Simulation summary

Within HSE06, Li6Pt2O7 (P-1) is found to have a calculated band gap of 2.96 eV.
Bi7Ta3O18 (P1) was studied in r²SCAN, where its calculated band gap equals 3.00 eV.
Na3RhCl6 (P-31c) was studied in HSE06, where its calculated band gap equals 3.62 eV.
MgCd2ZnSe4 (Amm2) was studied in HSE06, where its calculated band gap equals 2.08 eV.
Within HSE06, the (100) surface of Ir8In (I4/mmm) (8.2 Å film) is found to have a calculated band gap of 0.00 eV.
Fe3Co3Pt2 (Fmmm) (-2.25% (010) biaxial strain, out-of-plane dimension fixed) was studied in r²SCAN (remark: doubtful: it relaxed to a cell whose proportions differ from the given one's by over 8%), where its calculated band gap equals 0.00 eV.
OsP4 (C2221) was studied in HSE06, where its calculated band gap equals 1.39 eV. As measured, OsP4 (r, CdP4 type, P21/c) has a band gap of 0.4 eV (powder, 300 to 500 K, thermal gap, twice the resistivity activation energy, resistivity vs temperature).
Within HSE06, Tl2Ni(SeO4)2·6H2O (P21/c) is found to have a calculated band gap of 5.32 eV.
AgNi2AlO4 (I-42m) (+2.4% (110) biaxial strain, out-of-plane dimension fixed) was studied in r2SCAN+rVV10, where its calculated band gap equals 0.59 eV.
Within HSE06, InGaVF6 (P312) is found to have a calculated band gap of 3.19 eV.
Within HSE06, SrMg2AuGa (I4mm) is found to have a calculated band gap of 0.00 eV.
EuIrGeH (P4/nmm) was studied in HSE06, where its calculated band gap equals 0.00 eV.